Task: estimate the r2SCAN result for rhombohedral InGd3O6 in #148.
Answer: mean phonon frequency (Gd) 144 cm-1, mean phonon frequency (In) 176 cm-1 and mean phonon frequency (O) 388 cm-1